| crystal | symmetry | functional | result |
|---|---|---|---|
| ThPa₄Co₅Sn₅ | I4̄, #82 | DFT (r2SCAN) | cell volume V 648.6 Å³; number of atoms in the cell 30 |
| ReGa₃₁Sb₈As₂₄ | R3m, #160 | DFT (r2SCAN) | unit cell volume (hexagonal axes, Z = 3) 4646 Å³ |
| C15 LuIr₂ | - | AM05 | cell volume V 408.0 Å³; number of atoms in the cell 24; volume per atom 17.00 Å³ |
| Ni2TeS | R3m | r²SCAN+rVV10 | unit cell volume (hexagonal axes) 580.7 Å³; number of formula units Z 9 |